SrH4N2 (I41/amd) by SevenNet-0 (machine-learned potential) → unit cell volume (28 atoms) 345.9 Å³, volume per atom 12.35 Å³
VNbO₄ (Cmmm) by PET-OMat-S (machine-learned potential) → unit cell volume (12 atoms) 139.5 Å³
CdHg₂SeTe₂ (P3m1) by GGA-PBEsol → unit cell volume (6 atoms) 194.8 Å³
ZrTiCo₂Ni₁₂ (I4/mmm) by EAM (force field) → unit cell volume 373.2 Å³, number of formula units Z 2
Co₄₅Pt₁₅N₈ (P-3m1) by r2SCAN meta-GGA → unit cell volume (68 atoms) 769.8 Å³
HfWMn₂ (Fm-3m) by r2SCAN meta-GGA → unit cell volume (16 atoms) 226.7 Å³
MgYPt₂Al₂ (P-3m1) by r2SCAN meta-GGA → unit cell volume 109.2 Å³, number of formula units Z 1, volume per atom 18.20 Å³
NaCrPO4 (I-4) by r2SCAN+U+rVV10 → unit cell volume (Z = 2) 186.5 Å³, volume per atom 13.32 Å³
ordered Ge₀.₆₂₅Si₀.₃₇₅ (P3m1) by PET-MAD-S 1.6 (machine-learned potential) → unit cell volume 174.1 Å³, number of atoms in the cell 8
Pd7Cd (Fm-3m) by r2SCAN meta-GGA → unit cell volume 491.4 Å³, number of atoms in the cell 32
Cs₃K₃CoF₈ (C2/m) by r2SCAN+U → unit cell volume 666.9 Å³, number of atoms in the cell 30, volume per atom 22.23 Å³
LiH (Fm-3m) by DFT-LDA → unit cell volume 59.74 Å³, number of atoms in the cell 8